Computed values

1. MgCrO4 (P21/c): r²SCAN (remark: without LO-TO splitting) top zone-centre optical mode 1061 cm-1
2. tetragonal La₂CaSiN (P4/mmm, tetragonal): r²SCAN PDOS(EF) of calcium 3d orbitals per eV per atom of Ca 0.29, PDOS(EF) of lanthanum 5d orbitals per eV per atom of La 0.72, PDOS(EF) of lanthanum 4f orbitals per eV per atom of La 0.077, PDOS(EF) of silicon 3p orbitals per eV per atom of Si 0.11, PDOS(EF) of nitrogen 2p orbitals per eV per atom of N 0.027
3. VW2Cr3 (P4/mmm): r²SCAN bulk modulus 229 GPa
4. monoclinic ordered As₂Te₁.₅S₁.₅ (Cm, monoclinic), +1.2% isotropic strain within the (001) plane: HSE06+D3 cell length a 14.04 Å, b-axis length 3.815 Å, cell parameter along the c axis 9.675 Å, mass per unit volume 5.013 g/cm3, mean nearest-neighbour distance 2.445 Å, shortest Te–X distance (X in the first shell) 2.665 Å
5. monoclinic RbCsGeSe₂S (C2/m, monoclinic): r2SCAN+rVV10 mean Bader effective charge QB of Cs 0.81 e, mean Bader effective charge QB of Rb 0.82 e, mean Bader effective charge QB of Ge 1.14 e, mean Bader effective charge QB of Se -0.86 e, mean Bader effective charge QB of S -1.05 e
6. orthorhombic Pd₈CuCo (Cmmm, orthorhombic): PBEsol+SOC near-Fermi-level density of states (DOS, window half-width ≈ 0.2 eV) 1.584 states/eV per atom, maximum spin magnetic moment on a single atom 2.111 Bohr magnetons, magnitude of the largest atomic orbital magnetic moment 0.160 Bohr magnetons
7. C15 Ni₂Hf (Fd3̄m, cubic), (100) face, outermost layer a half-occupied layer of Hf, subsurface 2 Ni: r²SCAN perpendicular relaxation of the outermost hafnium atoms away from the slab's central plane -0.35 Å
8. Co3O2(BO3) (Pbam): r2SCAN+U shifted to the HSE06 gap E_onset (direct absorption, α = 1/μm) 3.17 eV, calculated excess of the optical onset over the energy gap 0.37 eV, E_onset (direct absorption, α = 10/μm) 3.44 eV, direct-transition absorption coefficient α(589 nm) 0.00 per μm, theoretical maximum power conversion efficiency of a 0.5 μm thick solar cell from direct absorption 2.8 %
9. tetragonal LaOCl(001) grown on SiO₂(100) (P4₁2₁2): r2SCAN+rVV10 with HSE06 band edges valence band offset Ev(LaOCl) − Ev(SiO₂) 1.13 eV, conduction band offset Ec(LaOCl) − Ec(SiO₂) -0.82 eV
10. orthorhombic W₃V₂Ta₃ (Immm, orthorhombic): r²SCAN 11 component of the elastic stiffness tensor in Voigt notation 366 GPa, 12 component of the elastic stiffness tensor in Voigt notation 159 GPa, 13 component of the elastic stiffness tensor in Voigt notation 147 GPa, 22 component of the elastic stiffness tensor in Voigt notation 372 GPa, 23 component of the elastic stiffness tensor in Voigt notation 176 GPa, 33 component of the elastic stiffness tensor in Voigt notation 325 GPa
11. tetragonal RhCoCr₆ (P4̄m2, tetragonal), 2:2 superlattice: r²SCAN (remark: doubtful) formation energy from the elements 0.3 eV/atom
12. rhombohedral indium gallium zinc oxide (R3m, rhombohedral), interstitial Mn atom (Mnᵢ): r2SCAN with HSE06 band edges (remark: further charges may be stable) number of unpaired electrons (q = +4) 3, number of unpaired electrons (q = +3) 4, number of unpaired electrons (q = +2) 5